Computed values

Q: What does r²SCAN give for Er3Fe5O12 (Ia-3d)?
A: The TC (4f magnetic moments excluded) is 572 K, the mean-field transition temperature TMF without 4f moments is 911 K, the Curie-Weiss temperature ΘCW (4f moments not included) is -1040 K, the quadratic spin-wave dispersion coefficient is 807 meV Å² and the magnetic exchange stiffness (Aex) is 6.9 pJ/m.

Q: What does G0W0 with spin-orbit coupling give for Ga3AsTeSe2 (No. 8)?
A: The calculated VBM–CBM gap is 1.13 eV.

Task: estimate the rev-vdW-DF2 result for KLiCu2Br4 (I222) (+0.5% uniaxial strain along [010]).
Answer: calculated lowest direct band-gap energy E_dir 2.631 eV

Task: estimate the r²SCAN+rVV10 result for La4SiSb2 (I-42d).
Answer: 5s orbital population per Sb atom (occupied states) 1.5, normalized first moment of the occupied Sb 5s projected density of states about EF -9.25 eV, 5p orbital population per Sb atom (occupied states) 3.6 and normalized first moment of the occupied Sb 5p projected density of states about EF -2.52 eV

Q: What does r²SCAN give for Ti6AlBi (No. 38)?
A: The average Bader volume per Ti atom is 14.9 Å^3, the average Bader volume per Al atom is 23.2 Å^3 and the average Bader volume per Bi atom is 29.5 Å^3.

Task: estimate the r²SCAN result for MnRhPd6 (No. 123) (remark: doubtful).
Answer: C33 219.1 GPa, C44 90.83 GPa, maximum zone-centre phonon frequency ω_max of the modelled cell 234.9 cm^-1, maximum spin magnetic moment on a single atom 4.299 μ_B, Poisson's ratio (Voigt–Reuss–Hill average) 0.349 and aggregate compressional wave velocity VP 4.811 km s⁻¹

Q: What does r²SCAN+rVV10 give for bonattite (CuSO4·3H2O)?
A: The formation enthalpy is -1.17 eV/atom.
As measured, it has a formation enthalpy of -1681.1 kJ/mol for CuSO4(H2O)3 (monoclinic, 298 K).

Task: estimate the r²SCAN result for thiospinel CoRh2S4 (No. 227).
Answer: ω_max 381 cm^-1, arithmetic mean of the phonon frequencies 252 cm^-1, ΘD from the first moment of the phonon DOS 483 K, width of the largest phonon bandgap 14 cm^-1, zero-point vibrational energy 46.9 meV/atom and specific heat cv at 298 K 0.389 J/g·K